{"compound": "B2CrV", "space_group": "Amm2, #38", "system": "pressure: 10 GPa", "method": "r2SCAN", "longest V bond length in the first coordination shell [angstrom]": 2.248, "volumetric change [%]": -3.067}
{"compound": "NbCuGa", "space_group": "P21/m", "method": "r2SCAN", "imaginary part of the interband dielectric function at 0.5 eV": 56, "imaginary part of the interband dielectric function at 0.75 eV": 40, "imaginary part of the interband dielectric function at 1 eV": 28, "imaginary part of the interband dielectric function at 1.25 eV": 24, "imaginary part of the interband dielectric function at 1.5 eV": 24, "imaginary part of the interband dielectric function at 2 eV": 22}
{"compound": "elpasolite Br6Cs2GdNa", "method": "r²SCAN+rVV10", "ΔEf [eV per atom]": -2.09}
{"compound": "Al (100) [Fm-3m]/Bi4Ge3O12 (100) [I-43d] interface", "method": "r²SCAN+rVV10 with HSE06 band edges", "remark": "this method failed a lab check: a barrier's change between two metals on one substrate", "φBn [eV]": 1.45, "φBp [eV]": 3.13}